Calculated properties

DFT (r2SCAN) gives Ni2ZrHf3 [Cmcm] a main component V_zz of the EFG tensor at Zr of -10.3 ×10²¹ V/m², a (V_xx − V_yy)/V_zz at the Zr site of 0.57, a Zr quadrupolar coupling constant C_Q (absolute value) of 43.6 MHz, a highest NQR transition frequency for Zr of 12.4 MHz, a main component V_zz of the EFG tensor at Ni of -1.16 ×10²¹ V/m² and a (V_xx − V_yy)/V_zz at the Ni site of 0.22. DFT (r2SCAN) gives CuAu3ZnGa [P21/m] a ratio of absorption cross-section to particle volume for a small sphere suspended in water at wavelengths of 400 to 700 nm of 16 μm²/μm³ and a ratio of absorption cross-section to particle volume for a small sphere suspended in water at wavelengths of 700 to 1350 nm of 2.6 μm²/μm³. EAM (force field) predicts that AgAuTa [P4/nmm] has a lowest optical-branch frequency at the BZ center (negative for an imaginary mode) of 38.70 cm-1. DFT (r2SCAN) gives SnAgPd2 [Pmmm] a reflectivity R(λ = 589 nm) of 62.38 %, a refractive index at 589 nm of 2.225, an imaginary refractive index (589 nm) of 3.641, a refractive index at 193 nm of 1.358 and an imaginary refractive index (193 nm) of 1.651. r2SCAN+rVV10 gives Al2Ca2Se5 [P-3m1] (300 K) a median free path of the heat carriers of 37 nm, a median group velocity of heat-carrying phonons of 2.1 km s⁻¹ and a median heat-carrier lifetime of 17 ps. HSE06+D3 predicts that ScLuTe2BrCl [Pmm2] (+3% equibiaxial strain in (001), other strain components zero) has a lowest optical-branch frequency at the BZ center (negative for an imaginary mode) of 50.71 cm-1. r2SCAN+U predicts that sarcopside-type cobaltous phosphate [P2_1/c] has an average electron effective mass of 16.00 m0. r2SCAN+rVV10 gives InZn2LiTe4 [I-42m] an average electron effective mass of 0.18 m0.